Computed values

rhombohedral Au1 Cu1 Te2 in R-3m, rhombohedral by DFT (PBE) => conventional cell volume (hexagonal axes) 271.1 Å³, number of formula units Z 3, volume per atom 22.59 Å³
W by DFT (LDA) => conventional cell volume 30.72 Å³, number of atoms in the cell 2, volume per atom 15.36 Å³